Calculated properties

DFT (r2SCAN) predicts that Al2 Au8 Ca1 (space group C2/m, monoclinic) has an interband ε$_{2}$ at 0.5 eV of 60, an interband ε$_{2}$ at 0.75 eV of 65, an interband ε$_{2}$ at 1 eV of 54, an interband ε$_{2}$ at 1.25 eV of 36, an interband ε$_{2}$ at 1.5 eV of 28 and an interband ε$_{2}$ at 2 eV of 19. DFT (r2SCAN) gives Ga1 Ir2 La2 (space group C2/c, monoclinic) an interband ε$_{2}$ at 3 eV of 17 and an interband ε$_{2}$ at 5 eV of 8.7.